DFT results

monoclinic HfO2 in P21/c, Zr on Hf's site next to a vacancy of Hf / PBE0 (remark: the host may rearrange around Zr_Hf–v_Hf(0); the host may rearrange around v_Hf(0)) / binding energy of the complex (> 0 is attractive) for Zr_Hf[0] + Vac_Hf[0] → (Zr_Hf–Vac_Hf)[0]: 0.04 eV
manganese tantalum molybdenum oxide (MnTaMoO₆) in No. 102, T = 300 K / r2SCAN+U / upper cut-off frequency enclosing 50% of the integrated spectral thermal conductivity κ(ω): 66 cm^-1 / upper cut-off frequency enclosing 90% of the integrated spectral thermal conductivity κ(ω): 214 cm^-1
Ca-Mg-Al compound CaMg₈Al₄ in No. 139 / DFT-r2SCAN / spectral reflectance R(λ) at 450 nm: 80 % / spectral reflectance R(λ) at 550 nm: 79 % / spectral reflectance R(λ) at 633 nm: 79 % / spectral reflectance R(λ) at 650 nm: 79 %
FeInF5 in Immm / r2SCAN+U / heat of formation: -2.6 eV per atom
tantalum niobium oxide (TaNbO₄) in No. 31, at 5 GPa / DFT-PBEsol / density of states N(E) averaged over approximately EF ± 0.4 eV: 0.416 states/eV per atom
SrPb2SnBr8 in P2/m / r2SCAN+rVV10 / electric field gradient Vzz at Sn: -1.64 ×10²¹ V/m² / tin electric field gradient (EFG) asymmetry parameter: 0.64
sodium scandium neptunium oxide (NaScNp₂O₈) in No. 65 / DFT-r2SCAN / average volume per atom: 13 Å³ per atom
copper magnesium oxide (Cu₆MgO₈) in No. 225 / DFT-r2SCAN / heat of formation: -1.0 eV per atom
half-Heusler RhSbZr / DFT-r2SCAN / minimum rhodium–antimony bond distance d_min: 2.73 angstrom / minimum zirconium–rhodium bond distance d_min: 2.73 angstrom
Sm(0001)/CdTe(110) stack / r2SCAN+rVV10 / shortest interfacial contact distance: 3.08 angstrom / interface dipole potential: -1.00 eV
yttrium sulfide (Y₂S₃) in No. 62 / r2SCAN shifted to the HSE06 gap / static refractive index n(0): 2.63 / ion-clamped dielectric constant: 6.92 / n(589 nm): 2.91 / double refraction at long wavelengths: 0.064 / Δn at 589 nm: 0.132 / direct-transition absorption onset at α = 1 × 10⁴ cm⁻¹: 2.14 eV [observed: Y2S3 (P21/m): refractive index = 2.61 (at 589 nm)]
niobium chloride (Nb₃Cl₇) in No. 64 / r2SCAN+rVV10 / shear modulus G: 23 GPa / Young modulus: 55 GPa